{"formula": "CaBiMnO5", "sg": "P21/c", "xc": "r²SCAN+U", "V_zz at the Ca nucleus [×10²¹ V/m²]": -2.29, "electric field gradient asymmetry η at the calcium nucleus": 0.66, "Ca NQCC (absolute value) [MHz]": 2.26, "highest Ca NQR frequency [MHz]": 0.462, "V_zz at the Bi nucleus [×10²¹ V/m²]": -64.4, "electric field gradient asymmetry η at the bismuth nucleus": 0.42}